DFT (r2SCAN) gives AuAg₅Se₄ [C2/m] an orbital-resolved DOS at EF for Ag 4d (eV⁻¹ per Ag atom) of 0.053, an orbital-resolved DOS at EF for Au 5d (eV⁻¹ per Au atom) of 0.13 and an orbital-resolved DOS at EF for Se 4p (eV⁻¹ per Se atom) of 0.32. DFT (r2SCAN) gives CuSi [Pnma] an orbital-resolved DOS at EF for Cu 3d (eV⁻¹ per Cu atom) of 0.053 and an orbital-resolved DOS at EF for Si 3p (eV⁻¹ per Si atom) of 0.13. DFT (r2SCAN) gives Tc₄LuGe₂ [Cmmm] an orbital-resolved DOS at EF for Lu 5d (eV⁻¹ per Lu atom) of 0.43, an orbital-resolved DOS at EF for Lu 4f (eV⁻¹ per Lu atom) of 0.003, an orbital-resolved DOS at EF for Tc 4d (eV⁻¹ per Tc atom) of 0.90, an orbital-resolved DOS at EF for Ge 4s (eV⁻¹ per Ge atom) of 0.025 and an orbital-resolved DOS at EF for Ge 4p (eV⁻¹ per Ge atom) of 0.32. DFT (r2SCAN) predicts that Pd₆Mg₅P [Cmmm] has an orbital-resolved DOS at EF for Pd 4d (eV⁻¹ per Pd atom) of 0.24 and an orbital-resolved DOS at EF for P 3p (eV⁻¹ per P atom) of 0.55. DFT (r2SCAN) gives Sn₃Pd₂NiLa₃ [P6̄2m] an orbital-resolved DOS at EF for La 5d (eV⁻¹ per La atom) of 0.27, an orbital-resolved DOS at EF for La 4f (eV⁻¹ per La atom) of 0.027, an orbital-resolved DOS at EF for Ni 3d (eV⁻¹ per Ni atom) of 0.25, an orbital-resolved DOS at EF for Pd 4d (eV⁻¹ per Pd atom) of 0.068, an orbital-resolved DOS at EF for Sn 5s (eV⁻¹ per Sn atom) of 0.027 and an orbital-resolved DOS at EF for Sn 5p (eV⁻¹ per Sn atom) of 0.13. DFT (r2SCAN) gives TaMn2Co3 [Cmmm] an orbital-resolved DOS at EF for Ta 5d (eV⁻¹ per Ta atom) of 0.43, an orbital-resolved DOS at EF for Mn 3d (eV⁻¹ per Mn atom) of 0.19 and an orbital-resolved DOS at EF for Co 3d (eV⁻¹ per Co atom) of 0.16. DFT (r2SCAN) gives SrPdO(PO4) [C2/c] an orbital-resolved DOS at EF for Sr 4d (eV⁻¹ per Sr atom) of 0.018, an orbital-resolved DOS at EF for Pd 4d (eV⁻¹ per Pd atom) of 1.15, an orbital-resolved DOS at EF for P 3p (eV⁻¹ per P atom) of 0.002 and an orbital-resolved DOS at EF for O 2p (eV⁻¹ per O atom) of 0.23. DFT (r2SCAN) predicts that Tl₃Tb₅ [I4/mcm] has an orbital-resolved DOS at EF for Tb 5d (eV⁻¹ per Tb atom) of 0.74, an orbital-resolved DOS at EF for Tl 6s (eV⁻¹ per Tl atom) of 0.015 and an orbital-resolved DOS at EF for Tl 6p (eV⁻¹ per Tl atom) of 0.25. DFT (r2SCAN) predicts that Ni₄La₃Ge₂Si₂ [Immm] has an orbital-resolved DOS at EF for La 5d (eV⁻¹ per La atom) of 0.77, an orbital-resolved DOS at EF for La 4f (eV⁻¹ per La atom) of 0.084, an orbital-resolved DOS at EF for Ni 3d (eV⁻¹ per Ni atom) of 0.69, an orbital-resolved DOS at EF for Ge 4s (eV⁻¹ per Ge atom) of 0.016, an orbital-resolved DOS at EF for Ge 4p (eV⁻¹ per Ge atom) of 0.56 and an orbital-resolved DOS at EF for Si 3p (eV⁻¹ per Si atom) of 0.53. r²SCAN+rVV10 predicts that cobalt(II) sulfide [C2/m] has an orbital-resolved DOS at EF for Co 3d (eV⁻¹ per Co atom) of 0.66 and an orbital-resolved DOS at EF for S 3p (eV⁻¹ per S atom) of 0.18. DFT (r2SCAN) gives Au₂Ca₈N₃ [C2/m] an orbital-resolved DOS at EF for Ca 3d (eV⁻¹ per Ca atom) of 0.21, an orbital-resolved DOS at EF for Au 5d (eV⁻¹ per Au atom) of 0.018 and an orbital-resolved DOS at EF for N 2p (eV⁻¹ per N atom) of 0.081. DFT (r2SCAN) predicts that CoTmC [P4₂/mmc] has an orbital-resolved DOS at EF for Tm 5d (eV⁻¹ per Tm atom) of 0.094, an orbital-resolved DOS at EF for Co 3d (eV⁻¹ per Co atom) of 0.64 and an orbital-resolved DOS at EF for C 2p (eV⁻¹ per C atom) of 0.096. DFT (r2SCAN) gives CoNi2PdN [P4/mmm] an orbital-resolved DOS at EF for Co 3d (eV⁻¹ per Co atom) of 1.13, an orbital-resolved DOS at EF for Ni 3d (eV⁻¹ per Ni atom) of 1.01, an orbital-resolved DOS at EF for Pd 4d (eV⁻¹ per Pd atom) of 0.54 and an orbital-resolved DOS at EF for N 2p (eV⁻¹ per N atom) of 0.21. DFT (r2SCAN) predicts that Mg2TiPt9 [P4/mmm] has an orbital-resolved DOS at EF for Ti 3d (eV⁻¹ per Ti atom) of 0.50 and an orbital-resolved DOS at EF for Pt 5d (eV⁻¹ per Pt atom) of 0.80. DFT (r2SCAN) predicts that AgPt₄ [R3̄m] has an orbital-resolved DOS at EF for Pt 5d (eV⁻¹ per Pt atom) of 1.44 and an orbital-resolved DOS at EF for Ag 4d (eV⁻¹ per Ag atom) of 0.11. DFT (r2SCAN) gives Au₂Pd₂V [I4/mmm] an orbital-resolved DOS at EF for V 3d (eV⁻¹ per V atom) of 1.62, an orbital-resolved DOS at EF for Pd 4d (eV⁻¹ per Pd atom) of 0.46 and an orbital-resolved DOS at EF for Au 5d (eV⁻¹ per Au atom) of 0.12.